First-principles data

Formula	Symmetry	Method	Remark	Result
Cu2CdSnSe2Te2	Fmm2	PBEsol+D3(BJ)	-	cell volume V (32 atoms) 825.0 Å³
BaAgGa6	P4/mmm	SOGGA11	-	cell volume V 178.3 Å³; number of atoms in the cell 8; volume per atom 22.29 Å³
ScAl(BO3)2	R-3	hybrid DFT (HSE06)	-	cell volume V (hexagonal axes) 267.3 Å³; number of formula units Z 3
SrZnNBr	Cmcm	DFT (r2SCAN)	-	cell volume V (16 atoms) 400.0 Å³
TiPtGe2	Pmc21	PET-OMat-S (machine-learned potential)	doubtful: it relaxed to a cell whose proportions differ from the given one's by over 8%	cell volume V 136.6 Å³; number of atoms in the cell 8
La2AgSi3	Fmmm	DFT (r2SCAN)	-	cell volume V (48 atoms) 1086 Å³
ZnGeO2	C2/m	rev-vdW-DF2	-	cell volume V (16 atoms) 192.1 Å³
Mg4SSe3	Pm-3m	DFT-LDA	-	cell volume V 151.8 Å³; number of formula units Z 1